Calculated properties

Task: estimate the EAM (force field) result for PdPt₅ (P4/mmm).
Answer: unit cell volume 89.78 Å³ and number of atoms in the cell 6

Q: What does SevenNet-0 (machine-learned potential) give for Al₇PSb₆ (I-4m2)?
A: The volume of the unit cell (Z = 2) is 800.7 Å³.